With r2SCAN meta-GGA, we obtain for Bi2Cu2Th [P-3m1, No. 164] a net magnetization of 0.00 μB per atom. With DFT (PBE), we obtain for HoRb2IO6 [Fm-3m, No. 225] (remark: 4f moments left out) a net magnetization of 0.00 μB per atom. Calculations on TiZnCu2Se4 [I-42m, No. 121] with r2SCAN meta-GGA yield a net magnetization of 0.00 μB per atom. With DFT (PBE), we obtain for B2 OsTi a net magnetization of 0.00 μB per atom. Calculations on CdInIrS4 [Imma] with r2SCAN meta-GGA yield a net magnetization of 0.00 μB per atom. Calculations on MoRhF6 [R-3, No. 148] with r2SCAN+U (remark: the magnetic order is undecided) yield a net magnetization of 0.38 μB per atom. With r2SCAN meta-GGA, we obtain for LiDySiO4 [Pnma] (remark: 4f moments left out) a net magnetization of 0.00 μB per atom. With DFT (PBE), we obtain for a (001) film of Fe2NiO3 (about 13 Å thick, with Co for the outermost Fe) a net magnetization of 1.46 μB per atom.